Calculated properties

[r2SCAN with HSE06 band edges] alpha-tellurium(IV) oxide, sulfur-on-oxygen substitution (S_O), Δμ at the growth limit of lowest defect ΔHf (remark: further charges may be stable): ΔHf (EF = E_VBM + Eg/2) = 2.21 eV
[r2SCAN with HSE06 band edges] brannerite-type ZnV2O6 [C2/m], interstitial Zn, in the growth that favours it most (remark: further charges may be stable): ΔHf (EF = E_VBM + Eg/2) = 0.69 eV